Calculated properties

DFT-r2SCAN predicts that trirutile V2WO6 has a modulus of rigidity (G) of 103 GPa and a modulus of elasticity of 267 GPa.

DFT-r2SCAN gives orthorhombic Dy2 Rh3 Si5 (Ibam) a volume per atom of 16.2 Å³ per atom.